Calculated properties

MgCN2 (R-3m, No. 166), H interstitial
functional: r2SCAN with HSE06 band edges
transition level above valence band (+1/-1): 2.53 eV
transition level below conduction band (+1/-1): 2.55 eV

Tm2CaS4 (Pnma, No. 62), at 300 K
functional: DFT (r2SCAN)
median free path (heat carriers): 47 nm
median speed (heat carriers): 2.3 km/s
median lifetime (heat carriers): 17 ps

PtTa (P4/mmm, No. 123)
functional: DFT (PBEsol)
lowest optical phonon at the zone centre (negative if imaginary): 119.2 cm⁻¹
resistivity from phonons at 300 K (in the basal plane): 10.17 μΩ cm
resistivity from phonons at 300 K (along c): 9.863 μΩ cm
electron-phonon coupling constant λ: 0.342
electrons' mean free path at 300 K: 9.463 nm

C24H16O4 (C2)
functional: r2SCAN+rVV10
mean Bader basin volume (C): 9.6 Å³
mean Bader basin volume (H): 5.9 Å³
mean Bader basin volume (O): 17.2 Å³